Au$_{8}$SnSb$_{6}$ (space group P$\bar{1}$) / r2SCAN / formation energy 0.03 eV per atom
Mn2IrAl (space group F-43m) / MACE-MPA-0 (machine-learned potential) / volume 13.3 Å³ per atom
ZrNbO4 (space group C2/m) / r2SCAN / electron-phonon coupling λ with 0.05 electrons per atom in r2SCAN 0.53 / logarithmic mean energy of the phonons that couple with 0.05 electrons per atom in r2SCAN 25.9 meV / superconducting temperature by anisotropic theory with 0.05 electrons per atom in r2SCAN 4.4 K / superconducting temperature with 0.05 electrons per atom in r2SCAN 4.0 K
Ni4Sb (space group I4/m) / r2SCAN / mean Bader basin volume (Ni) 11.1 Å³ / mean Bader basin volume (Sb) 16.1 Å³